When Bi₂LuO₄Br in P4/mmm (absolute temperature 600 K) is calculated with r²SCAN, the median speed (heat carriers along the best direction) is 2.0 km/s and the median lifetime (heat carriers along the best direction) is 5.1 ps.
We ran HSE06 on CH₄LaNaO₇P₂ in P2₁/c and found that its theoretical band gap is 7.05 eV.
When the (210) surface of Rb2Te3 in Pnma is calculated with r2SCAN+rVV10, the surface energy is 0.26 J/m2.
When BiMg₂N(101̄0) surface in P6₃/mmc is calculated with r²SCAN, the work function is 3.84 eV.
We ran r²SCAN on Pb₂GeSe₄O₁₂ in P2₁/c and found that its electrons per atom (filled shells, Pb 6s) is 1.9, its band centre from the valence band top (filled shells, Pb 6s) is -5.25 eV, its electrons per atom (filled shells, Pb 6p) is 0.9, its band centre from the valence band top (filled shells, Pb 6p) is -3.15 eV, its electrons per atom (filled shells, Ge 4s) is 0.6 and its band centre from the valence band top (filled shells, Ge 4s) is -8.89 eV.
We ran r²SCAN on monoclinic ZrF₄ and found that its theoretical least direct gap is 5.59 eV.
We ran r2SCAN+U on SrAgPuCl6 in P-31c and found that its other spins edge below the valence band top is 0.73 eV and its other spins edge above the conduction band bottom is 1.48 eV.
When ZnLa₃ in Immm is calculated with r²SCAN, the states at the Fermi level is 1.05 per eV per atom.
When InPd₂Pt₃ in Fddd (2.5 GPa) is calculated with r²SCAN, the volume is 15.6 Å³/atom.
We ran r2SCANh on NaGaTe2 in I4/mcm and found that its volume is 29.1 Å³/atom.
When ZrSiSb in P4/nmm is calculated with r²SCAN, the net moment is 0.00 μB/atom.
We ran r2SCAN+rVV10 on indium monoselenide (0001) (P6₃/mmc)/monoclinic strontium metasilicate (111̄), fit 2 and found that its work of separation is 0.258 J/m², its shortest distance across is 2.18 Å and its interface dipole is 0.594 eV.
When TlGeAsO₄ in P2₁/m is calculated with HSE06, the theoretical band gap is 4.15 eV.
When NaBaYBr6 in P-31c is calculated with r2SCAN+rVV10, the mean Bader basin volume (Na) is 9.3 Å³, the mean Bader basin volume (Ba) is 29.0 Å³, the mean Bader basin volume (Y) is 14.7 Å³ and the mean Bader basin volume (Br) is 43.3 Å³.
We ran r2SCAN+D3(BJ) on Sn₃Se₄Te₂ in P3m1 and found that its lowest optical phonon at the zone centre (negative if imaginary) is 17.01 cm⁻¹.
When monoclinic lutetium niobate (010) with a monoclinic lanthanum oxyorthosilicate (100) overlayer is calculated with r2SCAN+rVV10 with HSE06 band edges, the valence offset (film less substrate) is 0.66 eV and the conduction offset (film less substrate) is 1.70 eV.
We ran r²SCAN on AuGaO2 in R-3m (at 600 K) and found that its lattice thermal conductivity is 9.6 W/(m K), its isotopically pure lattice thermal conductivity is 9.7 W/(m K), its lattice thermal conductivity in 100 nm grains is 6.8 W/(m K), its lattice thermal diffusivity is 3.0 mm²/s, its isochoric heat capacity is 3.23 MJ/(m³ K) and its heat capacity weighted anharmonic linewidth percent of frequency is 3.3.
When electrons in the conduction band of AlGaZnO₄ in Imma is calculated with HSE06 + spin-orbit coupling, the Seebeck coefficient at 300 K (doping 1e+18 per cm³) is -348 μV/K, the Seebeck coefficient at 300 K (doping 1e+19 per cm³) is -163 μV/K and the Seebeck coefficient at 300 K (doping 1e+20 per cm³) is -45 μV/K.
We ran r2SCAN+rVV10 on SrCaCuSi in R3m and found that its bulk modulus is 29 GPa.
We ran r2SCAN+U+rVV10 on Cs3Cu2MnBr9 in P-3m1 and found that its energy of formation is -1.26 eV/atom.
When WIn₂N₄ in I4̄2d is calculated with r²SCAN, the density is 7.31 g/cm³ and the cohesive energy is 4.74 eV/atom.
When Cu₂Pt₂Ni₅ in C2/m is calculated with r²SCAN, the states at the Fermi level is 0.95 per eV per atom.
When Al₂SrGe₂O₈ in P3̄ is calculated with r²SCAN, the static permittivity is 6.8.
We ran r²SCAN on InCuIrHf in F4̄3m and found that its electrons per atom (filled shells, Hf 5d) is 3.1, its band centre from the Fermi level (filled shells, Hf 5d) is -2.89 eV, its electrons per atom (filled shells, Ir 5d) is 8.1, its band centre from the Fermi level (filled shells, Ir 5d) is -2.86 eV, its electrons per atom (filled shells, Cu 3d) is 9.7 and its band centre from the Fermi level (filled shells, Cu 3d) is -3.39 eV.
When cubic potassium chloride (110)/orthorhombic K₂PtS₂(011), fit 2 is calculated with r2SCAN+rVV10, the work of separation is 0.423 J/m², the shortest distance across is 3.01 Å and the interface dipole is 0.358 eV.
When MnZr₂Sc in I4/mmm is calculated with r²SCAN, the plasma frequency is 2.37 eV, the rms Fermi velocity is 2.12 ×10⁵ m/s, the resistivity times mean free path is 21.6 ×10⁻¹⁶ Ω m², the lowest plasma frequency is 2.13 eV, the highest plasma frequency is 2.48 eV and the resistivity times mean free path along best axis is 19.1 ×10⁻¹⁶ Ω m².
When CrBiCaO₅ in P2₁/c is calculated with r2SCAN+U, the mean electron mass is 7.30 m_e.
We ran LDA on Na4Ca2Ge2ICl11 in P1 (far pair) (remark: doubtful: it includes the strain energy of another functional's geometry) and found that its interaction energy of the pair (negative for attraction) is 0.168 eV.
When MgNb4Ir5 in P4/mmm is calculated with r²SCAN, the plasma frequency is 6.40 eV, the rms Fermi velocity is 5.74 ×10⁵ m/s, the resistivity times mean free path is 7.49 ×10⁻¹⁶ Ω m², the lowest plasma frequency is 5.20 eV, the highest plasma frequency is 6.92 eV and the resistivity times mean free path along best axis is 6.26 ×10⁻¹⁶ Ω m².
When electrons in the conduction band of SnKAs in P6₃mc is calculated with r2SCAN + spin-orbit coupling (remark: The undoped crystal's own electrons and holes change the coefficient by 10 μV/K or more up to 10¹⁸ per cm³ at 900 K, and the second set's often at heavier doping and lower temperature too. Those values hang on the gap, and on giving electrons and holes the same relaxation time. r2SCAN usually makes a gap too narrow. HSE06 gives these bands a gap of 0.87 eV), the Seebeck coefficient at 600 K (doping 1e+18 per cm³) is -435 μV/K, the Seebeck coefficient at 600 K (doping 1e+19 per cm³) is -278 μV/K, the Seebeck coefficient at 600 K (doping 1e+20 per cm³) is -189 μV/K and the Seebeck coefficient at 600 K (doping 1e+21 per cm³) is -79 μV/K.
When Pd₂SrGe₂ in I4/mmm is calculated with r²SCAN (remark: without LO-TO splitting), the top optical phonon is 197 cm-1.
When Nb4AlC3 in P63/mmc is calculated with r²SCAN, the ratio of the second-greatest to the greatest of the three principal plasma energies is 1, the share of sunlight that a flat surface absorbs is 45 %, the transmittance of daylight through a film 200 nm thick is 0.00 %, the plasmonic quality −ε1/ε2 at 555 nm is 0.00, the reflectance at 555 nm is 56 % and the contrast of the reflectance between polarisations at 555 nm is 7 points.